DFT results

sodium copper oxide NaCuO (P4/mmm, no. 123) by r2SCAN+rVV10 -> B_0 71 GPa
iron nickel germanide Fe4Ni5Ge3 (P4/mmm, no. 123) by r2SCAN meta-GGA -> B_0 185 GPa